DFT results

[optB88-vdW] monoclinic RbTaSI₄ [C2, monoclinic]: volume of the conventional unit cell = 518.0 Å³, number of atoms in the cell = 14
[DFT (r2SCAN)] rhombohedral ordered Hg₀.₄Zn₀.₆S₀.₆Te₀.₄ [R3m, rhombohedral]: volume of the conventional unit cell (hexagonal axes, 30 atoms) = 770.0 Å³
[DFT (r2SCAN)] cubic LiScNiSn [F4̄3m, cubic]: volume of the conventional unit cell (Z = 4) = 248.6 Å³
[DFT-PBE] V4Co2C [Fd-3m]: volume of the conventional unit cell = 1285 Å³, number of formula units Z = 16, volume per atom = 11.47 Å³
[r2SCAN+rVV10] KInSbH [R3m]: volume of the conventional unit cell (hexagonal axes) = 343.6 Å³, number of atoms in the cell = 12, volume per atom = 28.63 Å³
[SCAN+rVV10] wurtzite mercury telluride: volume of the conventional unit cell = 135.3 Å³, number of formula units Z = 2
[DFT (r2SCAN)] hexagonal TiCuSn [P6₃mc, hexagonal]: volume of the conventional unit cell (6 atoms) = 100.7 Å³
[MACE-MPA-0 (machine-learned potential)] beta-germanium nitride [P6₃/m, hexagonal]: volume of the conventional unit cell (14 atoms) = 177.3 Å³, volume per atom = 12.66 Å³
[DFT (r2SCAN)] trigonal BaPtSeO₆ [P312, trigonal]: volume of the conventional unit cell = 130.1 Å³, number of formula units Z = 1
[r2SCAN+rVV10] trigonal Ti₂ZrS₅Se [P3m1, trigonal]: volume of the conventional unit cell = 188.7 Å³, number of formula units Z = 1, volume per atom = 20.97 Å³
[DFT (r2SCAN)] monoclinic Mo₂B₂O₉ [Pm, monoclinic]: volume of the conventional unit cell (26 atoms) = 330.7 Å³
[r2SCAN+rVV10] cubic Tl₄TiS₄ [P4̄3m, cubic]: volume of the conventional unit cell (Z = 1) = 253.0 Å³
[PET-OMat-S (machine-learned potential)] triclinic InGa₃Al₂P₃Sb₂As [P1, triclinic]: volume of the conventional unit cell (12 atoms) = 300.3 Å³
[DFT-PBEsol] PbMg2Zn2SeTe4 [Cm]: volume of the conventional unit cell = 1207 Å³, number of atoms in the cell = 40, volume per atom = 30.18 Å³
[DFT (r2SCAN)] tetragonal ThAl₄C₄ [I4/m, tetragonal]: volume of the conventional unit cell (18 atoms) = 225.4 Å³
[DFT (r2SCAN)] TiPd4In3 [Pmmn]: volume of the conventional unit cell = 271.2 Å³, number of formula units Z = 2